[r2SCAN meta-GGA] yttrium vanadium gallium carbide Y2V4Ga3C3 (space group #15): band centre from the Fermi level (filled shells, Ga 4p) = -3.19 eV, electrons per atom (filled shells, C 2p) = 3.2, band centre from the Fermi level (filled shells, C 2p) = -3.86 eV
[r2SCAN meta-GGA] lanthanum yttrium cobalt phosphide La3YCo8P8 (space group #123): band centre from the Fermi level (filled shells, Co 3d) = -2.29 eV, electrons per atom (filled shells, P 3p) = 3.7, band centre from the Fermi level (filled shells, P 3p) = -4.62 eV
[r2SCAN+rVV10] palladium indium telluride Pd2InTe3 (space group #164): band centre from the Fermi level (filled shells, Te 5s) = -11.80 eV, electrons per atom (filled shells, Te 5p) = 4.1, band centre from the Fermi level (filled shells, Te 5p) = -3.51 eV
[r2SCAN meta-GGA] Na3CeV2Se6 (space group C2/m): band centre from the Fermi level (filled shells, Se 4p) = -2.64 eV